First-principles data

Crystal & Space group & System & Method & Remark & Result & experiment \\
\hline
Ca$_4$Pd$_3$Sb$_8$ & P$\bar{4}$m2 & - & r²SCAN+rVV10 & - & worst-axis resistivity scaling figure of merit ρ$_0$ × λ 89.3 ×10⁻¹⁶ Ω m² & - \\
BaPd$_2$Al & R$\bar{3}$m & - & r²SCAN & - & elastic tensor component C$_{11}$ 99.3 GPa; elastic tensor component C$_{12}$ 48.5 GPa; elastic tensor component C$_{13}$ 37.5 GPa; elastic tensor component C$_{33}$ 84.3 GPa; elastic tensor component C$_{44}$ 17.2 GPa; elastic tensor component C$_{14}$ 1.1 GPa & - \\
LaGaSn$_2$ & P4/mmm & - & r²SCAN & - & ⟨q$_{Bader}$⟩(La) 1.32 e; ⟨q$_{Bader}$⟩(Ga) -0.35 e; ⟨q$_{Bader}$⟩(Sn) -0.48 e & - \\
CuO & P4$_2$/mmc & - & r²SCAN and PBEsol+U & - & wavenumber of the most intense infrared band 503 cm-1; IR intensity of the most intense mode 454 km/mol; sum of infrared (IR) band intensities 778 km/mol; maximum polar LO phonon wavenumber 597 cm-1 & - \\
C12H8CuN4O2 & P-1 & - & r²SCAN+rVV10 & - & Cu local moment 0.65 μB & - \\
(131) Nb$_6$C$_5$N surface & C2/m & - & r²SCAN & - & vacuum work function 3.47 eV & - \\
CuCoGeS4 & Imma & - & r²SCAN & - & effective mass of electrons 0.46 mₑ & - \\
Ga(SO$_4$)F & C2/c & - & r²SCAN & - & shear modulus 52.8 GPa; Young's modulus 130 GPa; Poisson ratio 0.23; density ρ 3.91 g/cc; K 68.9 GPa; universal anisotropy index A^U 1.3 & - \\
Zn & Fm-3m & - & r²SCAN+D3(BJ) & - & calculated band gap 0.00 eV & Zn (P63/mmc): band gap = 0 eV (a metal, no gap) \\
Co3Al & Pm-3m & - & r²SCAN & - & imaginary part of the dielectric constant due to interband transitions at 0.5 eV 26; imaginary part of the dielectric constant due to interband transitions at 0.75 eV 62; imaginary part of the dielectric constant due to interband transitions at 1 eV 60; imaginary part of the dielectric constant due to interband transitions at 1.25 eV 37; imaginary part of the dielectric constant due to interband transitions at 1.5 eV 30; imaginary part of the dielectric constant due to interband transitions at 2 eV 15 & - \\
Cs$_2$TeO$_3$ & P321 & - & r²SCAN and r²SCAN+rVV10 & - & ordinary refractive index 1.709; refractive index for light polarized along the c axis 1.672 & - \\
NaCa6GdF16 & P-6m2 & - & r²SCAN & - & volume per atom 12.2 Å3/atom & - \\
Sc6GaP2 & Immm & - & r²SCAN & - & d$_{NN}$(Sc–P) 2.55 Å; d$_{NN}$(Ga–P) 2.72 Å; d$_{NN}$(Sc–Ga) 2.90 Å & - \\
Sr$_2$Ru$_2$Ga$_2$C & C2/m & - & r²SCAN & - & elastic tensor component C$_{46}$ 3.8 GPa & - \\
Cu3MgV4O14 & P1 & - & r²SCAN & - & elastic tensor component C$_{24}$ -14.3 GPa; elastic tensor component C$_{25}$ 2.5 GPa; elastic tensor component C$_{26}$ -19.9 GPa; elastic tensor component C$_{34}$ -27.3 GPa; elastic tensor component C$_{35}$ -24.1 GPa; elastic tensor component C$_{36}$ -17.8 GPa & - \\
CuInTiS$_3$ & Cmcm & - & r²SCAN & - & solar absorptance α$_s$ (opaque) 58 %; visible transmittance T$_{vis}$ at a film thickness of 10 nm 38 %; energy width ΔE of the hyperbolic window 0.00 eV; mean ε2 over 800–2500 nm (interband only, no Drude term) 12 & - \\
Fr2TlCrF6 & Fm-3m & - & r²SCAN+U & - & density-of-states mass of conduction electrons 8.6 mₑ; CB effective density of states at room temperature 6.3e+20 cm^-3; energy difference from the first conduction band to the next with the same spin 0.00 eV; separation between the spin-up and spin-down conduction band minima 0.72 eV; m$_{dh}$* 28 mₑ; effective density of states in the valence band at room temperature 3.7e+21 cm^-3 & - \\
ErCoGa5 & P4/mmm & (100) surface, ending in 3 Ga over ErCoGa2 & r²SCAN & - & vacuum work function 4.66 eV & - \\
NiCo$_2$Sn$_2$ & Pmma & - & GGA-PBEsol & - & density ρ 9.446 g/cc; average nearest-neighbor distance ⟨d$_{NN}$⟩ 2.503 Å; length of lattice vector a 5.132 Å; b 4.023 Å; lattice parameter c 7.050 Å; mean distance d$_{avg}$ of the 12 nearest atoms from the Ni site 2.699 Å & - \\
HfPt$_7$Si$_2$ & I4/mmm & - & r²SCAN & - & free-carrier plasma frequency 4.57 eV; √⟨v_F²⟩ 7.59 ×10⁵ m/s; ρ·λ 19.4 ×10⁻¹⁶ Ω m²; lowest plasma frequency ω$_p$ 4.04 eV; max. plasma freq. 4.81 eV; product of resistivity and electron mean free path along the most favourable axis 18.2 ×10⁻¹⁶ Ω m² & - \\
CaBi$_2$O$_5$ & P2$_1$/c & - & r²SCAN & - & ⟨q$_{Bader}$⟩(Ca) 1.63 e; ⟨q$_{Bader}$⟩(Bi) 2.20 e; ⟨q$_{Bader}$⟩(O) -1.21 e & - \\
Na$_6$OTe$_2$ & P$\bar{3}$m1 & - & HSE06 & - & calculated minimum direct band gap 2.41 eV; calculated band gap in the presence of spin-orbit coupling 2.18 eV; calculated direct gap E$_g$,dir with spin-orbit coupling included 2.22 eV & - \\
SiO$_2$ & P6$_2$22 & neutral oxygen vacancy (V$_{\mathrm{O}}$), O-rich chemical potentials & r²SCAN & - & defect formation enthalpy ΔH$_f$ 5.81 eV & - \\
ordered Ag$_2$Te$_{0.75}$Se$_{0.25}$ & P1 & - & r²SCAN with spin–orbit coupling & The undoped crystal's own electrons and holes change the coefficient by 10 μV/K or more up to 10¹⁹ per cm³ at 600 K and up to 10²⁰ at 900 K, and the second set's often at heavier doping and lower temperature too. Those values, of which some even have their sign reversed, hang on the gap, and on giving electrons and holes the same relaxation time. r2SCAN usually makes a gap too narrow. HSE06 gives these bands a gap of 0.56 eV & S$_{undoped}$(300 K) -267 uV/K; S$_{undoped}$(600 K) -148 uV/K; S$_{undoped}$(900 K) -114 uV/K & - \\
Ti$_5$VCo$_6$ & Immm & - & r²SCAN with spin–orbit coupling & - & hardness parameter κ 0.21; spin-only saturation magnetization μ₀M_s 0.51 T & - \\
Ba$_6$Y$_3$Cu$_6$Co$_3$O$_{22}$ & P2/m & - & r²SCAN+U & - & spontaneous magnetization 0.19 T; degree of spin polarisation at the Fermi energy 26 % & - \\
Cs$_3$BaMg$_2$F$_9$ & P$\bar{3}$m1 & - & r²SCAN & - & d$_{NN}$(Mg–F) 1.99 Å; d$_{NN}$(Ba–F) 2.54 Å; d$_{NN}$(Cs–F) 3.06 Å & - \\
Hf$_2$Ru$_5$AlB$_2$ & P4/mbm & - & r²SCAN & - & imaginary part of the dielectric constant due to interband transitions at 3 eV 20; imaginary part of the dielectric constant due to interband transitions at 5 eV 11 & - \\
ordered AlAs$_{0.8}$Sb$_{0.2}$ & I$\bar{4}$ & - & HSE06 & - & calculated minimum direct band gap 2.400 eV & - \\
Re$_4$Si$_7$ & Cm & - & r²SCAN & - & avg. Bader vol. (Re) 17.6 Å³; avg. Bader vol. (Si) 11.5 Å³ & - \\
Sc$_3$Pd & Pnma & - & r²SCAN & - & CIE L* 78; CIELAB red-green coordinate a* 0.00; colour coordinate b* 8; CIE 1976 a,b chroma 8 & - \\
La$_6$BiSb$_2$Se$_3$ & C2/m & - & r²SCAN+rVV10 & - & enthalpy of formation -1.86 eV per atom & - \\